First-principles data

We ran r²SCAN on ordered Ba0.25Ca0.75Pd2 (space group P3m1, #156) and found that its mean interband ε2 from 800 to 2500 nm is 32.

When IrNi2Rh9 (space group P4/mmm, #123) is calculated with r²SCAN, the plasma frequency is 5.03 eV, the rms Fermi velocity is 3.59 ×10⁵ m/s, the resistivity times mean free path is 7.69 ×10⁻¹⁶ Ω m², the lowest plasma frequency is 3.24 eV, the highest plasma frequency is 5.72 eV and the resistivity times mean free path along best axis is 6.10 ×10⁻¹⁶ Ω m².

When Al2Sb2Y5 (space group Cmce, #64) is calculated with r²SCAN+rVV10, the net spin moment (with spin-orbit coupling) is 0.86 μB per formula unit.

When Cs2AgI5 (space group Fmmm) is calculated with r²SCAN+rVV10, the mean Bader charge (Cs) is 0.83 e, the mean Bader charge (Ag) is 0.31 e and the mean Bader charge (I) is -0.39 e.

We ran r²SCAN+rVV10 on Na2Pt(OH)6 (space group P-3) and found that its exfoliation energy is 35.1 meV/Å², its exfoliation energy is 67 meV/atom, its layer ionisation energy is 5.19 eV and its layer electron affinity is 1.58 eV.

We ran PBEsol on Cs5HF4 (space group C2/m) (remark: doubtful) and found that its mean electron effective mass is 0.67 electron masses.

When Al4Ge3O12 (space group Pnma, #62) is calculated with HSE06, the volume is 11 Å³ per atom.

When Cr3Na3S8Si (space group R-3m, #166) is calculated with r²SCAN, the hole mass (in the ab plane) is 1.8 m_e and the hole mass (along c) is 35 m_e.

We ran r²SCAN on Pt5Ga3 on Si(110) and found that its interface energy is -0.83 J/m².

When AgBiCo2F8 (space group Cmmm, #65) is calculated with r²SCAN+U, the field gradient Vzz (Co) is -9.46 ×10²¹ V/m², the field gradient's asymmetry (Co) is 0.16, the quadrupole coupling size (Co) is 96.1 MHz and the highest NQR line (Co) is 20.5 MHz.

We ran HSE06 on Br5ClCsLiTe (space group P1, #1) and found that its theoretical band gap is 3.4 eV.

We ran AM05 on AgV2Zr3 (space group P4/mmm, #123) and found that its density of states within about 0.4 eV of the Fermi level is 1.389 states/eV per atom.

When CoNiTi2 (space group P4/mmm, #123) is calculated with r²SCAN, the mean Bader charge (Ti) is 1.32 e, the mean Bader charge (Co) is -1.28 e and the mean Bader charge (Ni) is -1.36 e.

We ran r²SCAN on Fe2GaZn (space group P4/mmm, #123) and found that its states at the Fermi level per eV per atom of its element (Fe 3d) is 0.72, its states at the Fermi level per eV per atom of its element (Zn 3d) is 0.017, its states at the Fermi level per eV per atom of its element (Ga 4s) is 0.037 and its states at the Fermi level per eV per atom of its element (Ga 4p) is 0.32.

We ran SOGGA on Cd2Zn3Te5 (space group I-4m2) and found that its hole mass (harmonic mean over directions) is 0.172 m_e, its shear modulus (Hill average) is 18.86 GPa, its Young's modulus (Hill average) is 50.03 GPa, its elastic constant C11 is 77.62 GPa and its elastic constant C12 is 25.72 GPa.

We ran AM05 on IrPt (space group P4/nmm, #129) (keeping the FePt lattice) and found that its density of states within about 0.2 eV of the Fermi level is 1.035 states/eV per atom and its mean Fermi velocity is 4.833 10⁵ m/s.

We ran r²SCAN on PtRh8Y3 (space group R-3m, #166) and found that its volume is 17 Å³ per atom.

When B2 FeTi (elements: metals) is calculated with r²SCAN, the energy of the cheapest swap of two unlike atoms is 2.27 eV.

We ran r²SCAN on Sc4SiAsTe2 (space group P2/m) and found that its resistivity times mean free path along worst axis is 34.8 ×10⁻¹⁶ Ω m².

We ran r²SCAN+U on NiO6RhRu (space group P-31c, #163) and found that its bulk modulus is 152 GPa.

When the Si(Hf)–V(Hf) pair in monoclinic HfO2 (space group P2_1/c, #14) is calculated with HSE06 (remark: the host may rearrange around Si_Hf–v_Hf(0); Si_Hf–v_Hf can rearrange into a lower defect), the metastable transition level above valence band (0/-1) is 2.03 eV and the metastable transition level below conduction band (0/-1) is 3.65 eV.

When F7V2 (space group C2/c, #15) is calculated with r²SCAN+U shifted to the HSE06 gap, the refractive index at 589 nm (nearly perpendicular to the ab plane) is 1.55, the refractive index at 589 nm (at 9° from a) is 1.62 and the refractive index at 589 nm (along b) is 1.70.

We ran r²SCAN on Y2Ti2O7 (space group Cmc21) and found that its energy above hull is 61 meV/atom, its cohesive energy is 7.00 eV/atom and its density is 4.93 g/cm³. As measured, Y2Ti2O7 (pyrochlore, Fd-3m) has a density of 5.03 g/cm³ (directly measured density).

When the (101) face of PtTe (space group P4_2/mmc, #131) (13.6 Å thick film) is calculated with HISS+SOC, the surface electron affinity is 4.6 eV.

We ran GW (G0W0@r²SCAN) on CaCu2O4 (space group Pmna, #53) and found that its theoretical least direct gap is 2.43 eV, its quasiparticle weight at valence top is 0.65, its quasiparticle weight at conduction bottom is 0.67, its theoretical band gap with spin-orbit coupling is 2.32 eV and its theoretical least direct gap with spin-orbit coupling is 2.43 eV.

We ran r²SCAN+U on KFe3(SO4)2(OH)6 (space group R-3m) and found that its nearest neighbours (H–O) is 0.97 Å, its nearest neighbours (S–O) is 1.47 Å, its nearest neighbours (Fe–O) is 1.99 Å and its nearest neighbours (K–O) is 2.83 Å.

When BaLaMn2S5 (space group P4/mmm, #123) is calculated with PBEsol+DMFT (remark: not the ground state), the largest lasting moment of a d shell in the paramagnet is 4.016 μB and the largest instantaneous moment of a d shell is 4.124 μB.

When Au2C2N2OS (space group Pm, #6) ((001) in-plane biaxial strain of +3%) is calculated with HSE06+D3, the lattice constant a is 3.728 Å, the lattice constant b is 6.651 Å, the lattice constant c is 6.354 Å, the density is 5.227 g/cm³, the mean distance to the nearest neighbour is 1.447 Å and the shortest distance from S to its first shell of neighbours is 1.555 Å.

We ran r²SCAN on NbSn2Ti3 (space group Cmmm, #65) and found that its colour CIELAB (L*) is 78, its colour CIELAB (a*) is 0.00, its colour CIELAB (b*) is 6 and its colour CIELAB (C*) is 6.

When 1T-CCl2Sc2 is calculated with HISS, the theoretical band gap is 2.0 eV.

We ran r²SCAN+rVV10 on S6TeTi2 (space group C2/m, #12) and found that its field gradient Vzz (Ti) is -1.46 ×10²¹ V/m², its field gradient's asymmetry (Ti) is 0.36, its quadrupole coupling size (Ti) is 8.70 MHz, its highest NQR line (Ti) is 1.84 MHz, its field gradient Vzz (Te) is 6.98 ×10²¹ V/m² and its field gradient's asymmetry (Te) is 0.16.

When RbLi2PuCl6 (space group R-3) is calculated with r²SCAN+rVV10, the net magnetic moment is 0.5 μB per atom.